r2SCAN+rVV10 gives (BrOF2)(PF6) (space group Pna2_1, no. 33) a unit-cell volume of 577.3 Å³ and a number of formula units Z of 4.